Calculated properties

Formula, Symmetry, Theory, Calculated band gap [eV]
Pu2CeK3Se6, C2/m, r²SCAN+rVV10, 0.30